Simulation summary

[DFT-HSE06] monoclinic MgZnV₂O₆ (space group No. 8): computed direct band gap = 3.25 eV
[DFT-HSE06] Zr(SO4)2 (space group Pnma): computed direct band gap = 5.51 eV, computed band gap in the presence of spin-orbit coupling = 5.49 eV
[DFT-HSE06] rhombohedral NiIn₂TiO₆ (space group No. 146): computed direct band gap = 3.91 eV
[DFT-HSE06] orthorhombic Na₂Pd(NO₂)₄ (space group No. 33): computed direct band gap = 3.75 eV, computed band gap in the presence of spin-orbit coupling = 3.68 eV
[DFT-HSE06] rhombohedral KBi(SO₄)₂ (space group No. 155): computed direct band gap = 5.92 eV, computed band gap in the presence of spin-orbit coupling = 4.56 eV, computed SOC-corrected minimum direct gap = 4.67 eV
[DFT-HSE06] monoclinic TlV₂Cl₆ (space group No. 12): computed direct band gap = 1.00 eV
[DFT-HSE06] rhombohedral ZnMnTi₂O₆ (space group No. 146): computed direct band gap = 3.58 eV, mass density = 4.90 g/cc, ΔE vs. competing phases = 16 meV per atom
[DFT-HSE06] orthorhombic C₄H₆BF₄LiO₂ (space group No. 19): computed direct band gap = 7.49 eV, computed band gap in the presence of spin-orbit coupling = 7.47 eV
[DFT-HSE06] RbNbTe2 (space group P63/mmc): computed direct band gap = 1.03 eV
[DFT-HSE06] monoclinic C₆H₆Cl₂CuN₄ (space group No. 4): computed direct band gap = 2.88 eV
[DFT-HSE06] monoclinic KHC₃O₂ (space group No. 14): computed direct band gap = 2.78 eV, computed band gap in the presence of spin-orbit coupling = 2.75 eV
[DFT-HSE06] K3IrO5 (space group C2/m): computed direct band gap = 2.28 eV
[DFT-HSE06] trigonal LuSnSbO₆ (space group No. 149): computed direct band gap = 4.81 eV
[HSE06+D3] rhombohedral HfCl₂ (space group No. 160): computed direct band gap = 2.35 eV, mass density = 6.93 g/cc, ΔE vs. competing phases = 3 meV per atom
[DFT-HSE06] LiTlNd2Mo4O16 (space group C2/c) (remark: 4f levels left out): computed direct band gap = 3.87 eV, computed band gap in the presence of spin-orbit coupling = 3.81 eV, computed SOC-corrected minimum direct gap = 3.86 eV
[evGW0] monoclinic Li₂WO₃(TeO₃) (space group No. 14), at the r2SCAN geometry: computed direct band gap = 6.08 eV